Calculated properties

Ir-193 Mossbauer data on Y₃IrAu₂ (space group P4/mmm, tetragonal) was studied in r2SCAN, where its isomer shift against Ir metal (Ir) equals 1.53 mm/s.

The 193Ir Mössbauer spectrum of Ca2Co2RhIr2B4 (space group Fmmm) was studied in r2SCAN, where its isomer shift against Ir metal (Ir) equals 0.14 mm/s.

Ir-193 Mossbauer data on MgNiIrIn (space group F4̄3m, cubic) was studied in r2SCAN, where its isomer shift against Ir metal (Ir) equals -0.28 mm/s.

Ir-193 Mossbauer data on LaIrGeSi₂ (space group I4mm, tetragonal) was studied in r2SCAN, where its isomer shift against Ir metal (Ir) equals 0.50 mm/s.

Ir-193 Mossbauer data on Ba₂Sr₆Ir (space group Fm3̄m, cubic) was studied in r2SCAN, where its isomer shift against Ir metal (Ir) equals 2.88 mm/s and its quadrupole splitting (Ir) equals 0.00 mm/s.

Within r2SCAN, Ir-193 Mossbauer data on HfNbIr₂ (space group P4/mmm, tetragonal) is found to have an isomer shift against Ir metal (Ir) of 1.07 mm/s.

Within r2SCAN, the 193Ir Mössbauer spectrum of LaHfTiIr2 (space group I-4m2) is found to have an isomer shift against Ir metal (Ir) of 2.68 mm/s.